Computed values

crystal	symmetry	method	remark	result
CsTeSe3	P21/c	DFT (r2SCAN)	-	total spin moment 0.00 μB per formula unit
Ni2Cu4SiGeO10	Cm	M06-SX	another spin order may be lower	magnetic moment 7.99 μB/formula unit
BeNaAsO4	I-4	DFT (r2SCAN)	-	magnetic moment per formula unit 0.00 μB
PtFe	Pm-3m	r2SCAN+rVV10	not the ground state	magnetic moment per formula unit 3.59 μB
Li2BO2	C2/m	hybrid DFT (HSE06)	-	net moment 0.00 μB/formula unit
BaCaSi2O6	C2/c	DFT (r2SCAN)	-	total magnetization 0.00 μB per formula unit
C15 Al2Ho	-	WC	not the ground state	net moment per formula unit 3.58 μB
α-lead(IV) oxide	Pbcn	DFT (r2SCAN)	-	magnetic moment per formula unit 0.00 μB
CaMgCr4O8	Pmmn	PBE+U	-	net magnetic moment per f.u. 0.00 μB
calcium thallium nickel oxide CaTlNiO4	P212121	DFT (r2SCAN)	-	total spin moment per formula unit 0.00 μB
uranium cobalt germanide UCo2Ge2	P4/mmm	hybrid DFT (HSE06)	another spin order may be lower	total spin moment per formula unit 3.16 μB
NiIr2	P4/mmm	DFT (r2SCAN)	-	total magnetic moment 0.00 μB/formula unit
intermetallic Zr2CdIn3	Cmmm	DFT (r2SCAN)	-	total spin moment 0.00 μB per formula unit
Ag2CdSiO4	Pna21	r2SCAN+rVV10	-	total spin moment per formula unit 0.00 μB
MnFePtNi3	P4mm	BEEF-vdW	another spin order may be lower	magnetic moment 8.27 μB/formula unit
chromium cobalt boride CrCoB8	P21212	DFT (r2SCAN)	-	total magnetic moment 0.00 μB/formula unit
magnesium chromium nitride Mg2CrN3	P-1	DFT (r2SCAN)	-	net moment 1.00 μB/formula unit
indium aluminum nitride In3AlN4	I-42m	r2SCAN+rVV10	-	net magnetic moment 0.00 μB/formula unit
zinc tin selenide Zn2SnSe4	I-4	DFT (r2SCAN)	-	total spin moment 0.00 μB per formula unit
cobalt germanide Co5Ge3	P-62m	DFT (r2SCAN)	-	total magnetic moment 2.63 μB/formula unit
cubic strontium manganese trioxide	-	HSE03	not the ground state	total spin moment per formula unit 3.00 μB
strontia	P-3m1	DFT (r2SCAN)	-	total magnetization 0.00 μB per formula unit
TlRbSb2Te4	C2	r2SCAN+rVV10	-	net magnetic moment per f.u. 0.00 μB
intermetallic Ag2Sn	P-3m1	r2SCAN+rVV10	-	total magnetic moment 0.00 μB per formula unit